First-principles data

Ti4Pt3Cu4 (Immm); DFT-r2SCAN; formation energy -0.57 eV/atom
Ce2Zn6Ge3 (P-62m); DFT-r2SCAN; real part of the relative permittivity at 633 nm 13; imaginary part of the dielectric function at 633 nm 33
TiCo2Ge (P4/mmm); PET-OMat-S (machine-learned potential); energy per atom referenced to the Fm-3m atomic arrangement 172.1 meV per atom
TaWS4 (R3m), As_S center (site 4 of 4), 1 out of 16; mBEEF (remark: doubtful: it includes the strain energy of another functional's geometry); ΔE_sub 2.27 eV
BiHg4S2Cl5 (P21); r2SCAN shifted to the HSE06 gap + SOC; refractive index at 589 nm for light polarized at 7° to a 2.41; real part of the refractive index for E ∥ b at 589 nm 2.42; index of refraction at 589 nm almost perpendicular to the ab-plane 2.60
HfSiO4 (I41/amd), Si on Hf's site next to a vacancy of O; DFT-HSE06; Eb (positive if bound) for Fermi level in the middle of the gap 0.74 eV; Eb (positive if bound) for neutral pair from neutral constituents 0.43 eV
MgZrRh2 (Fm-3m); DFT-r2SCAN; number of 4d electrons per zirconium atom in filled states 3.0; band center ε_4d − EF of occupied Zr states -3.10 eV; number of 4d electrons per rhodium atom in filled states 8.5; band center ε_4d − EF of occupied Rh states -2.96 eV
Tl2Rh2SnO6 (C2/m); DFT-r2SCAN; effective electron mass at 6° to the [10−1] direction 0.48 m_0; electron effective mass along the b axis 0.49 m_0; effective electron mass at 7° to the [101] direction 0.93 m_0